Computed values

| Compound | Space group | Functional | ε″ (interband, 0.5 eV) | ε″ (interband, 0.75 eV) | ε″ (interband, 1 eV) | ε″ (interband, 1.25 eV) | ε″ (interband, 1.5 eV) | ε″ (interband, 2 eV) |
|---|---|---|---|---|---|---|---|---|
| Sc2Mg3Zr | P4/mmm | r²SCAN | 68 | 28 | 22 | 22 | 24 | 24 |
| CaRu2Si2Sr | P4mm | r²SCAN | 1.2 | 24 | 43 | 24 | 17 | 11 |